When tetragonal Sr2GeN2(110) (space group P42/mbc) is calculated with r2SCAN, the surface energy is 0.67 J/m².
When orthorhombic GaCo5Mn6(010) (space group Cmmm) is calculated with r2SCAN, the surface energy is 2.02 J/m².